DFT results

Crystal  Space group  Theory  Result
Mg2C3  C2/m  DFT-HSE06  volume of the unit cell (10 atoms) 108.2 Å³; volume per atom 10.82 Å³
Sc15VC8  P3m1  DFT-r2SCAN  volume of the unit cell (24 atoms) 420.2 Å³; volume per atom 17.51 Å³
ScHf2N3  Immm  DFT-r2SCAN  cell volume V (12 atoms) 137.8 Å³
NaBVO4  I-4  DFT-r2SCAN  unit cell volume 170.0 Å³; number of formula units Z 2
ordered PbGe0.25Sn0.75  P2  DFT-r2SCAN  cell volume (8 atoms) 294.7 Å³
ReTcB4  Pmmn  DFT-r2SCAN  unit cell volume 108.2 Å³; number of formula units Z 2; volume per atom 9.020 Å³
ScAgSe2  P3m1  TPSS  cell volume V 96.12 Å³; number of atoms in the cell 4
CeAsSb  P4/nmm  DFT-HSE06  volume of the unit cell 147.9 Å³; number of atoms in the cell 6; volume per atom 24.66 Å³
Rh2CoCu2Al5  Amm2  DFT-PBEsol  unit cell volume 254.3 Å³; number of formula units Z 2; volume per atom 12.72 Å³
La5Ru4As2P2O6  I4/mmm  DFT-r2SCAN  cell volume (38 atoms) 680.2 Å³
Rh2CuAl  P4/mmm  MACE-MPA-0 (machine-learned potential)  unit-cell volume (4 atoms) 53.43 Å³; volume per atom 13.36 Å³
Ca2Bi2(PO4)3Cl  P1  r2SCAN+rVV10  unit cell volume 284.0 Å³; number of formula units Z 1